r2SCAN predicts that BiAlSbO<sub>6</sub> in P-31c has a wavelength of the dip in reflectivity of 740 nm and a reflectance at the dip minimum of 9 %.
r2SCAN gives Hf<sub>3</sub>Co<sub>2</sub>Ir in P4/mmm a wavelength of the dip in reflectivity of 700 nm and a reflectance at the dip minimum of 42 %.
r2SCAN predicts that Cu<sub>2</sub>AuSnSe<sub>4</sub> in I-42m has a wavelength of the dip in reflectivity of 560 nm and a reflectance at the dip minimum of 21 %.
r2SCAN gives Sr2PtAgN in P4/mmm a wavelength of the dip in reflectivity of 580 nm and a reflectance at the dip minimum of 41 %.
r2SCAN gives MgRh<sub>14</sub>Ir in P4/mmm a wavelength of the dip in reflectivity of 390 nm and a reflectance at the dip minimum of 74 %.
r2SCAN predicts that BaRhGa in P2<sub>1</sub>3 has a wavelength of the dip in reflectivity of 400 nm and a reflectance at the dip minimum of 39 %.
r2SCAN gives Y<sub>8</sub>Ge<sub>5</sub>P in I-4 a wavelength of the dip in reflectivity of 410 nm and a reflectance at the dip minimum of 37 %.
r2SCAN gives Sc<sub>4</sub>AsS<sub>4</sub> in I4/m a wavelength of the dip in reflectivity of 400 nm and a reflectance at the dip minimum of 26 %.
r2SCAN+rVV10 predicts that La2PdPtSb2 in P3m1 has a wavelength of the dip in reflectivity of 500 nm and a reflectance at the dip minimum of 38 %.